Simulation summary

- orthorhombic CdP2, Si(P) center, site 4a at 0.12 0.44 0.35: HSE06 charge-state transition level (+/0) referenced to the VBM 0.19 eV, charge-state transition level (+/0) under the CBM 1.92 eV, charge-state transition level (0/-) referenced to the VBM 0.66 eV, charge-state transition level (0/-) under the CBM 1.45 eV
- As2O8SrZn2 in P2_1/c, monoclinic, N(O) center, site 4e at 0.28 0.63 0.0: DD-RSH-CAM charge-state transition level (+/0) referenced to the VBM 3.15 eV, charge-state transition level (+/0) under the CBM 4.55 eV, charge-state transition level (0/-) referenced to the VBM 5.00 eV, charge-state transition level (0/-) under the CBM 2.70 eV